Simulation summary

Cs3NaAg2H6 [P-3m1, no. 164] by r2SCAN => hole effective mass m_h* in the (001) plane 1.0 mₑ, effective mass of holes in the c direction 3.4 mₑ
Na4SrSi2Te6 [C2, no. 5] by r²SCAN+rVV10 => hole effective mass along b 1.4 mₑ, m_h* (4° from a*) 1.7 mₑ, hole eff. mass (4° from c) 3.5 mₑ
BaIn2As2O7 [R32] by r2SCAN => hole effective mass m_h* in the (001) plane 6.5 mₑ, effective mass of holes in the c direction 3.9 mₑ
Cs2USe3 [C2/m] by r²SCAN+rVV10 => a-axis hole effective mass 7.4 mₑ, hole effective mass along b 8.9 mₑ, hole effective mass perpendicular to the ab plane 21 mₑ
Cs2UF6 [Immm, no. 71] by r²SCAN+U => a-axis hole effective mass 7.1 mₑ
CsCuZnF6 [P312] by r2SCAN => hole effective mass m_h* in the (001) plane 37 mₑ
CrVO4-type thallium(III) phosphate by r2SCAN => a-axis hole effective mass 1.6 mₑ, effective mass of holes in the c direction 1.7 mₑ, hole effective mass along b 2.0 mₑ
C9H9Br3N2O3 [P-1, no. 2] by r²SCAN+rVV10 => m_h* (4° from a*) 2.2 mₑ, hole eff. mass (14° from c) 9.4 mₑ, effective mass of holes at 15° to the ac-plane normal 18 mₑ